At the MACE-MPA-0 (machine-learned potential) level, MgHfO₃ (C2/m, #12) shows a unit cell volume (20 atoms) of 256.6 Å³. According to TM, SrNbSe₃ (Pm-3m, #221) has a unit cell volume (Z = 1) of 129.3 Å³ and a volume per atom of 25.85 Å³. At the optB88-vdW level, TaPt (P4/nmm) shows a unit cell volume (4 atoms) of 67.86 Å³. According to hybrid DFT (HSE06), Hf₂TiNi₄Ge₄ (Immm, #71) has a unit cell volume (22 atoms) of 316.3 Å³. According to DFT (r2SCAN), wurtzite AlAs has a unit cell volume of 91.54 Å³ and a number of formula units Z of 2. According to rVV10, SrTl₂O₂ (R-3m, #166) has a unit cell volume (hexagonal axes) of 320.3 Å³ and a number of formula units Z of 3. At the DFT (r2SCAN) level, HfAgSn₂ (P4/mmm, #123) shows a unit cell volume (4 atoms) of 94.44 Å³. According to DFT-PBE, B20 CoGe (P213) has a unit cell volume (8 atoms) of 99.34 Å³ and a volume per atom of 12.42 Å³. At the r2SCAN+SOC level, Sr₂RuGa (R3m, #160) shows a unit cell volume (hexagonal axes) of 396.0 Å³ and a number of formula units Z of 3. According to DFT (r2SCAN), Li₂PdIn (F-43m, #216) has a unit cell volume (Z = 4) of 258.2 Å³. At the DFT (r2SCAN) level, DyIrGe (Pnma, #62) shows a unit cell volume of 222.5 Å³ and a number of formula units Z of 4. According to PET-OMat-S (machine-learned potential), CsLuS₂ (R-3m, #166) has a unit cell volume (hexagonal axes) of 337.7 Å³, a number of atoms in the cell of 12 and a volume per atom of 28.14 Å³.